* foordite (tin niobate): r2SCANh conventional cell volume 465.1 Å³, number of formula units Z 4, volume per atom 12.92 Å³